tetragonal Ti5MoRh4 (P4/mmm) | DFT (r2SCAN) | volume of the conventional unit cell (10 atoms): 149.3 Å³